1. RbYIn2Cl6 (R3): SevenNet-l3i5 (machine-learned potential) unit-cell volume (hexagonal axes) 1124 Å³, number of atoms in the cell 30, volume per atom 37.48 Å³
2. BaLaInTe3 (Imm2): hybrid DFT (HSE06) unit-cell volume 472.9 Å³, number of atoms in the cell 12
3. PtCu2 (Immm): PET-OMAD-S (machine-learned potential) unit-cell volume (6 atoms) 75.87 Å³
4. PdPt (C2/m): DFT (PBEsol) unit-cell volume (Z = 4) 118.0 Å³, volume per atom 14.75 Å³